First-principles data

B2 NiHf / PBEsol+DMFT / electronic specific heat coefficient: 4.384 mJ/(mol K²)
YPtPdIn [F-43m, #216], (110) face, 4.7 Å film / PBEsol+DMFT / electronic specific heat coefficient: 3.500 mJ/(mol K²)
Ni3Sn2Sb [Cmcm, #63], (100) face, 5.9 Å film / PBEsol+DMFT / electronic specific heat coefficient: 8.262 mJ/(mol K²)
NiZn2Si [I4/mmm] / PBEsol+DMFT / electronic specific heat coefficient: 3.680 mJ/(mol K²)
ZrRu3Si2 [P6/mmm] / PBEsol+DMFT / electronic specific heat coefficient: 11.766 mJ/(mol K²)
V10Mo [C2/m, #12], (100) face, 10.6 Å film / PBEsol+DMFT / electronic specific heat coefficient: 54.33 mJ/(mol K²)
WNb2S6 [P-6m2, #187], at 1.5 GPa / PBEsol+DMFT / electronic specific heat coefficient: 14.931 mJ/(mol K²)
FeN2 [Pnnm], (010) surface, 9.1 Å film / PBEsol+DMFT / electronic specific heat coefficient: 17.868 mJ/(mol K²)
ZrNbSe4 [I-4m2, #119], -1.5% uniaxial strain along [001] / PBEsol+DMFT / electronic specific heat coefficient: 6.066 mJ/(mol K²)
Ti3IrCu2Al3 [P-62m, #189], at 12 GPa / PBEsol+DMFT / electronic specific heat coefficient: 19.791 mJ/(mol K²)
RuCo2Ga4 [I4/mmm, #139] / PBEsol+DMFT / electronic specific heat coefficient: 15.799 mJ/(mol K²)
dicalcium ruthenate (Ca2RuO4) [Cmce, #64] / PBEsol+DMFT / electronic specific heat coefficient: 46.536 mJ/(mol K²)